Calculated properties

B₂MgNi₃ in No. 181, dilute O-for-B substitution by r2SCAN (remark: with a chemical potential of -0.82 eV for the replaced atom) -> E_sol relative to the pure solute element -0.25 eV